DFT results

We ran DD-RSH-CAM on a native Hf interstitial in Ba₃Hf₂O₇ (I4/mmm, no. 139) and found that its transition level above valence band (+4/+2) is 5.26 eV and its transition level below conduction band (+4/+2) is 1.15 eV.
We ran HSE06 on an O-site vacancy in K₃Sm(PO₄)₂ (P2₁/m, no. 11) (Wyck. 2e, frac. coords [0.94, 0.25, 0.9]) (remark: further charges may be stable; By its imaginary polar vibration the perfect crystal would distort at 0 K, and these numbers are for the undistorted form; 4f levels left out) and found that its transition level above valence band (+2/+1) is 1.95 eV, its transition level below conduction band (+2/+1) is 4.88 eV, its transition level above valence band (+1/0) is 2.66 eV and its transition level below conduction band (+1/0) is 4.18 eV.
We ran HSE06 on a Cd-site vacancy in MgCdZn₂Te₄ (I4̄2m, no. 121) (remark: further charges may be stable) and found that its transition level above valence band (0/-1) is 0.67 eV, its transition level below conduction band (0/-1) is 1.57 eV, its transition level above valence band (-1/-2) is 0.73 eV and its transition level below conduction band (-1/-2) is 1.51 eV.
We ran DD-RSH-CAM on a S-site vacancy in PtS₂ (R3̄m, no. 166) and found that its transition level above valence band (+1/0) is 0.34 eV, its transition level below conduction band (+1/0) is 1.38 eV, its transition level above valence band (0/-1) is 1.10 eV, its transition level below conduction band (0/-1) is 0.62 eV, its transition level above valence band (-1/-2) is 1.60 eV and its transition level below conduction band (-1/-2) is 0.12 eV.
When an Al atom occupying a Ti lattice site in Ruddlesden-Popper Ca₃Ti₂O₇ is calculated with r²SCAN with HSE06 band edges, the transition level above valence band (0/-1) is 0.97 eV and the transition level below conduction band (0/-1) is 3.09 eV.
When a N-site vacancy in ZnGa₃ON₃ (P1, no. 1) (site at 0.15 0.33 0.44, multiplicity 1, Wyckoff letter a) is calculated with DD-RSH-CAM (remark: further charges may be stable), the transition level above valence band (+3/+1) is 0.88 eV, the transition level below conduction band (+3/+1) is 2.33 eV, the transition level above valence band (+1/0) is 3.18 eV and the transition level below conduction band (+1/0) is 0.03 eV.
We ran HSE06 on W on Ta's site in LaTa3O9 (Pnma) (site 4a at 0 0 0) and found that its transition level above valence band (+1/0) is 2.95 eV, its transition level below conduction band (+1/0) is 1.34 eV, its transition level above valence band (0/-1) is 3.49 eV, its transition level below conduction band (0/-1) is 0.81 eV, its transition level above valence band (-1/-2) is 4.14 eV and its transition level below conduction band (-1/-2) is 0.15 eV.
When a Mn atom occupying an In lattice site in InAlN₂ (Pmc2₁, no. 26) is calculated with HSE06, the transition level above valence band (+2/+1) is 0.15 eV, the transition level below conduction band (+2/+1) is 2.35 eV, the transition level above valence band (+1/0) is 0.73 eV, the transition level below conduction band (+1/0) is 1.78 eV, the transition level above valence band (0/-1) is 1.66 eV and the transition level below conduction band (0/-1) is 0.85 eV.
When a H atom occupying an O lattice site in B-Ta₂O₅ (C2/c, no. 15) (Wyck. 8f, x/a = 0.11, y/b = 0.45, z/c = 0.97) is calculated with DD-RSH-CAM (remark: further charges may be stable), the transition level above valence band (+1/0) is 4.87 eV and the transition level below conduction band (+1/0) is 0.84 eV.
When a Mo-site vacancy in 2H-MoS₂ (P6₃/mmc, no. 194) is calculated with r²SCAN (remark: v_Mo(-3) may not be converged), the transition level above valence band (-2/-3) is 1.02 eV.
When a Ti atom occupying a Ta lattice site in CaAlTaO₅ (C2/c, no. 15) is calculated with r²SCAN with HSE06 band edges, the transition level above valence band (+2/+1) is 0.96 eV, the transition level below conduction band (+2/+1) is 4.59 eV, the transition level above valence band (+1/-1) is 1.19 eV, the transition level below conduction band (+1/-1) is 4.35 eV, the transition level above valence band (-1/-2) is 5.20 eV and the transition level below conduction band (-1/-2) is 0.35 eV.
When interstitial Li in amorphous AlN (mean over sites) is calculated with r²SCAN (remark: the same calculation in HSE06 failed its lab check in oxides; a learned potential made the glass), the transition level above valence band (+1/0) is 2.34 eV.
We ran DD-RSH-CAM on Fe on K's site in K3BAs2 (C2/c) (site 8f at 0.2 0.45 0.98) and found that its transition level above valence band (+1/0) is 1.89 eV and its transition level below conduction band (+1/0) is 0.91 eV.
We ran HSE06 on interstitial H in Na4AgF5 (Immm) and found that its transition level above valence band (+1/-1) is 2.43 eV and its transition level below conduction band (+1/-1) is 1.25 eV.
We ran r²SCAN+rVV10 with HSE06 band edges on a Sr atom occupying a Cs lattice site in anti-CdCl2-type Cs₂O and found that its transition level above valence band (+1/0) is 1.73 eV and its transition level below conduction band (+1/0) is 0.53 eV.
We ran HSE06 on a Pb atom occupying a Bi lattice site in Bi(HSeO₃)(SeO₃) (Cc, no. 9) (remark: further charges may be stable) and found that its transition level above valence band (+1/-1) is 1.07 eV and its transition level below conduction band (+1/-1) is 3.81 eV.
When a Sn atom occupying an In lattice site in Cu₂InAlS₄ (I4̄2m, no. 121) is calculated with DD-RSH-CAM, the transition level above valence band (+1/0) is 1.64 eV, the transition level below conduction band (+1/0) is 0.77 eV, the transition level above valence band (0/-1) is 1.89 eV and the transition level below conduction band (0/-1) is 0.52 eV.
We ran r²SCAN with HSE06 band edges on Li on Cd's site in CdGa4As4Se (R3m) and found that its transition level above valence band (0/-1) is 0.04 eV and its transition level below conduction band (0/-1) is 1.07 eV.
We ran HSE06 on a native Ti interstitial in Ba₂TiS₄ (Pnma, no. 62) (remark: From another starting structure this defect rearranged the whole cell, so a lower form exists, its energies are upper limits, and its levels may be wrong) and found that its transition level above valence band (+4/+3) is 0.40 eV, its transition level below conduction band (+4/+3) is 2.56 eV, its transition level above valence band (+3/+2) is 1.13 eV, its transition level below conduction band (+3/+2) is 1.82 eV, its transition level above valence band (+2/+1) is 2.14 eV and its transition level below conduction band (+2/+1) is 0.82 eV.
When N on O's site in Ba2Y2O5 (C2/m) (site 4i at 0.34 0 0.62) is calculated with HSE06, the transition level above valence band (+2/0) is 1.30 eV, the transition level below conduction band (+2/0) is 3.05 eV, the transition level above valence band (0/-1) is 1.82 eV and the transition level below conduction band (0/-1) is 2.53 eV.
When a Nb-site vacancy in CuNbS₃ (Pnma, no. 62) is calculated with HSE06, the transition level above valence band (+1/-1) is 0.67 eV and the transition level below conduction band (+1/-1) is 0.35 eV.
When an As atom occupying a N lattice site neighboring a C atom occupying a Ga lattice site in wurtzite GaN (P6₃mc, no. 186) is calculated with r²SCAN (remark: As_N–C_Ga(+5) may not be converged; As_N–C_Ga can rearrange into a lower defect), the transition level above valence band (+5/+3) is -0.43 eV.
We ran r²SCAN with HSE06 band edges on an As atom occupying a Si lattice site in Ag₂SiO₃ (P2₁2₁2₁, no. 19) and found that its transition level above valence band (+1/0) is 1.93 eV and its transition level below conduction band (+1/0) is 0.09 eV.
When interstitial H in GaAl₃N₄ (Pmn2₁, no. 31) is calculated with HSE06, the transition level above valence band (+1/-1) is 3.14 eV and the transition level below conduction band (+1/-1) is 1.82 eV.
When interstitial H in Y2Mo4O15 (P21/c) is calculated with r²SCAN with HSE06 band edges (remark: further charges may be stable), the transition level above valence band (+1/0) is 2.94 eV and the transition level below conduction band (+1/0) is 1.86 eV.
When antisite In on the Mo sublattice in In₆MoO₁₂ (R3̄, no. 148) is calculated with HSE06, the transition level above valence band (+1/0) is 0.12 eV, the transition level below conduction band (+1/0) is 3.55 eV, the transition level above valence band (0/-3) is 1.03 eV and the transition level below conduction band (0/-3) is 2.64 eV.
We ran r²SCAN with HSE06 band edges on a Zr atom occupying an Y lattice site in orthorhombic LaYO₃ (Pnma, no. 62) (remark: further charges may be stable) and found that its transition level above valence band (+1/0) is 5.26 eV, its transition level below conduction band (+1/0) is 1.05 eV, its transition level above valence band (0/-2) is 5.43 eV, its transition level below conduction band (0/-2) is 0.88 eV, its transition level above valence band (-2/-3) is 5.56 eV and its transition level below conduction band (-2/-3) is 0.75 eV.
When interstitial N in a-O₆₆.₆₇Te₃₃.₃₃ (mean across sites) is calculated with r²SCAN (remark: the same calculation in HSE06 failed its lab check; a learned potential made the glass), the transition level above valence band (+1/0) is 1.31 eV, the transition level above valence band (0/-1) is 1.37 eV, the transition level above valence band (-1/-2) is 2.05 eV, the transition level above valence band (-2/-3) is 0.73 eV, the transition level above valence band (+1/-1) is 1.34 eV and the transition level above valence band (-1/-3) is 1.39 eV.
We ran HSE06 on a Cl-site vacancy in BaCl₂·H₂O (Pnma, no. 62) (Wyckoff site 4c, atomic coordinates 0.4, 0.25, 0.38) and found that its transition level above valence band (+1/0) is 5.33 eV, its transition level below conduction band (+1/0) is 1.29 eV, its transition level above valence band (0/-1) is 5.97 eV and its transition level below conduction band (0/-1) is 0.65 eV.
We ran HSE06 on Pm on Ca's site in dolomite CaMg(CO3)2 (R-3) (remark: 4f levels left out) and found that its transition level above valence band (+1/0) is 5.51 eV, its transition level below conduction band (+1/0) is 1.71 eV, its transition level above valence band (0/-1) is 5.75 eV, its transition level below conduction band (0/-1) is 1.46 eV, its transition level above valence band (-1/-2) is 6.80 eV and its transition level below conduction band (-1/-2) is 0.41 eV.
We ran r²SCAN with HSE06 band edges on a Ni atom occupying a Cd lattice site in Cd₃BeS₄ (P4̄3m, no. 215) and found that its transition level above valence band (+1/0) is 0.48 eV, its transition level below conduction band (+1/0) is 2.28 eV, its transition level above valence band (0/-1) is 2.32 eV and its transition level below conduction band (0/-1) is 0.43 eV.
When an O atom occupying a N lattice site neighboring antisite Si on the N sublattice in beta-Si₃N₄ is calculated with PBE0 (remark: some electrons of O_N–Si_N(-4) may be the host's own; O_N–Si_N(-4) may not be converged), the transition level above valence band (-2/-4) is 5.71 eV.